With DFT (PBEsol), we obtain for Ba2HgMoO6 (space group I4/m) (remark: doubtful) a hole mass (harmonic mean over directions) of 0.709 m_e.